{"formula": "germanium monosulfide", "sg": "Imm2, No. 44", "xc": "r2SCAN+D4", "total magnetic moment [μB/formula unit]": 0.00}
{"formula": "nickel perchlorate", "sg": "R3̄, No. 148", "xc": "r2SCAN+U", "remark": "the magnetic order is undecided", "magnetic moment per formula unit [μB]": 2.00}
{"formula": "Gd2AuSb4", "sg": "P-4m2", "xc": "PW91", "remark": "another spin order may be lower", "net moment per formula unit [μB]": 14.22}
{"formula": "magnesium carbonate", "sg": "Pmmn, No. 59", "xc": "DFT-PBE", "magnetic moment [μB/formula unit]": 0.00}
{"formula": "TaNb₂O₅", "sg": "P1, No. 1", "xc": "DFT-r2SCAN", "net moment [μB/formula unit]": 0.00}
{"formula": "Ti₃W₂O₁₂", "sg": "Pbcn, No. 60", "xc": "DFT-r2SCAN", "magnetic moment per formula unit [μB]": 0.00}
{"formula": "MnRu₂Ga₂Ge", "sg": "P4mm, No. 99", "xc": "DFT-r2SCAN", "net magnetic moment per formula unit [μB]": 0.00}
{"formula": "ScCoGe", "sg": "Pnma, No. 62", "xc": "DFT-PBE", "net moment per formula unit [μB]": 0.00}
{"formula": "Cs₂HgTe₂", "sg": "Ibam, No. 72", "xc": "r2SCAN+rVV10", "magnetic moment [μB per formula unit]": 0.00}
{"formula": "MgRh₂B₂", "sg": "Fddd, No. 70", "xc": "DFT-r2SCAN", "total spin moment [μB/formula unit]": 0.00}
{"formula": "YInSe3", "sg": "Cmc21", "xc": "rev-vdW-DF2", "net moment [μB/formula unit]": 0.00}
{"formula": "ZrRuN₂", "sg": "P4/mmm, No. 123", "xc": "DFT-r2SCAN", "magnetic moment per formula unit [μB]": 0.44}